Q: What does B3LYP give for orthorhombic Dy₄GaSbS₉ (space group #41) (on the r2SCAN structure) (remark: 4f levels left out)?
A: The theoretical least direct gap is 3.59 eV.
Measurements on it find a band gap of 2.58 eV (orthorhombic).

Task: estimate the HSE06 result for SrMnSbF (space group P4/nmm).
Answer: theoretical least direct gap 1.56 eV and theoretical band gap with spin-orbit coupling 1.37 eV